First-principles data

Calculations on a native fluorine interstitial (F_i) in orthorhombic CsBF4 (cesium fluoborate) (Pnma) (growth conditions most conducive to defect formation) with r2SCAN with HSE06 band edges yield a defect formation energy at the valence band maximum (q = +1) of 0.77 eV, a defect formation energy at the valence band maximum (q = 0) of 1.62 eV and a defect formation energy at the valence band maximum (q = -1) of 5.32 eV.
With r2SCAN with HSE06 band edges, we obtain for a native zirconium interstitial (Zr_i) in monoclinic Sr2Zr3O8 (C2/m) (growth conditions most conducive to defect formation) a defect formation energy at the valence band maximum (q = +4) of -13.72 eV, a defect formation energy at the valence band maximum (q = +3) of -9.78 eV, a defect formation energy at the valence band maximum (q = +1) of -0.42 eV, a defect formation energy at the valence band maximum (q = 0) of 4.34 eV, a defect formation energy at the valence band maximum (q = -1) of 9.42 eV and a defect formation energy at the valence band maximum (q = -2) of 15.03 eV.
With r2SCAN with HSE06 band edges, we obtain for P on As's site in RhSbAs (P21/c) (in the growth that favours it most) a defect formation energy at the valence band maximum (q = 0) of 0.09 eV.
Calculations on a Tm-for-Ag substitution in ordered AgGa<sub>0.5</sub>Al<sub>0.5</sub>Te<sub>2</sub> (I-4) (site 2a at 0 0 0, in the growth that favours it most) with r2SCAN+rVV10 with HSE06 band edges (remark: further charges may be stable) yield a defect formation energy at the valence band maximum (q = +2) of 0.86 eV, a defect formation energy at the valence band maximum (q = +1) of 2.02 eV and a defect formation energy at the valence band maximum (q = 0) of 3.45 eV.
With r2SCAN+rVV10 with HSE06 band edges, we obtain for a substitutional nitrogen impurity at the selenium site (N_Se) in tetragonal CdZn3Se4 (P-4m2) (2g (0, 0.5, 0.62), in the defect's most favourable growth limit) a defect formation energy at the valence band maximum (q = +1) of 3.68 eV, a defect formation energy at the valence band maximum (q = 0) of 2.94 eV and a defect formation energy at the valence band maximum (q = -1) of 3.04 eV.
With r2SCAN with HSE06 band edges, we obtain for a native aluminum interstitial (Al_i) in monoclinic La4Al2O9 (P21/c) (growth conditions most conducive to defect formation) (remark: further charges may be stable) a defect formation energy at the valence band maximum (q = +3) of -9.73 eV, a defect formation energy at the valence band maximum (q = +2) of -5.55 eV and a defect formation energy at the valence band maximum (q = +1) of -1.52 eV.
Calculations on a substitutional carbon impurity at the oxygen site (C_O) in kappa-aluminum(III) oxide (4a site at x = 0.02, y = 0.82, z = 0.13, growth conditions giving the lowest defect formation energy) with r2SCAN with HSE06 band edges yield a defect formation energy at the valence band maximum (q = +4) of -4.42 eV, a defect formation energy at the valence band maximum (q = +3) of -2.70 eV, a defect formation energy at the valence band maximum (q = +2) of -0.37 eV, a defect formation energy at the valence band maximum (q = +1) of 2.03 eV, a defect formation energy at the valence band maximum (q = -1) of 7.64 eV and a defect formation energy at the valence band maximum (q = -2) of 12.06 eV.
With r2SCAN with HSE06 band edges, we obtain for a substitutional boron impurity at the germanium site (B_Ge) in orthorhombic LiCa7Ge3H3 (Pnma) (4c position, (x, y, z) = (0.39, 0.25, 0.42), growth chemical potentials minimizing the defect's E_form) a defect formation energy at the valence band maximum (q = 0) of 1.28 eV and a defect formation energy at the valence band maximum (q = -1) of 2.00 eV.
With r2SCAN with HSE06 band edges, we obtain for Na on Si's site in diamond cubic Si (Fd-3m) (in the growth that favours it most) a defect formation energy at the valence band maximum (q = +1) of 3.58 eV, a defect formation energy at the valence band maximum (q = -1) of 5.06 eV, a defect formation energy at the valence band maximum (q = -2) of 6.11 eV and a defect formation energy at the valence band maximum (q = -3) of 7.92 eV.
With r2SCAN+rVV10 with HSE06 band edges, we obtain for Br on Te's site in Cs2Te3 (Cmc21) (site 8b at 0.25 0.33 0.85, in the growth that favours it most) a defect formation energy at the valence band maximum (q = +1) of -0.05 eV, a defect formation energy at the valence band maximum (q = 0) of 0.60 eV and a defect formation energy at the valence band maximum (q = -1) of 1.59 eV.
Calculations on a substitutional nitrogen impurity at the oxygen site (N_O) in alpha-divanadium pentoxide (Pmmn) (4e (0.25, 0.57, 1.0), under optimal growth conditions for forming this defect) with r2SCAN+rVV10 with HSE06 band edges yield a defect formation energy at the valence band maximum (q = +3) of -1.61 eV.
With r2SCAN with HSE06 band edges, we obtain for antisite cadmium on the copper sublattice (Cd_Cu) in orthorhombic Cu2CdSiSe4 (Pmn21) (growth conditions most conducive to defect formation) (remark: further charges may be stable) a defect formation energy at the valence band maximum (q = +1) of -0.11 eV and a defect formation energy at the valence band maximum (q = 0) of 1.44 eV.
With r2SCAN+rVV10 with HSE06 band edges, we obtain for a substitutional carbon impurity at the arsenic site (C_As) in hexagonal CaAs (P-62m) (2e (0, 0, 0.29), under optimal growth conditions for forming this defect) (remark: further charges may be stable) a defect formation energy at the valence band maximum (q = +1) of 3.40 eV, a defect formation energy at the valence band maximum (q = 0) of 3.54 eV and a defect formation energy at the valence band maximum (q = -1) of 4.14 eV.
Calculations on a substitutional praseodymium impurity at the bismuth site (Pr_Bi) in bismuth platinate pyrochlore (Δμ from equilibrium with the host's decomposition products) with r2SCAN with HSE06 band edges yield a defect formation energy at the valence band maximum (q = 0) of 0.01 eV.
Calculations on an oxygen-site vacancy (V_O) in triclinic RbZn2(HPO4)(PO4) (P-1) (2i site, fractional coordinates 0.15, 0.61, 0.88, growth regime where this defect forms most readily) with r2SCAN with HSE06 band edges (remark: further charges may be stable; From another starting structure this defect rearranged the whole cell, so a lower form exists, its energies are upper limits, and its levels may be wrong) yield a defect formation energy at the valence band maximum (q = +2) of -2.31 eV, a defect formation energy at the valence band maximum (q = +1) of 0.63 eV and a defect formation energy at the valence band maximum (q = 0) of 2.37 eV.
Calculations on a substitutional fluorine impurity at the oxygen site (F_O) in rhombohedral Y3ScO6 (R-3) (Wyckoff site 18f, x = 0.03, y = 0.21, z = 0.4, optimal growth conditions for forming this defect) with r2SCAN with HSE06 band edges yield a defect formation energy at the valence band maximum (q = +1) of -4.35 eV, a defect formation energy at the valence band maximum (q = 0) of 0.80 eV and a defect formation energy at the valence band maximum (q = -1) of 6.85 eV.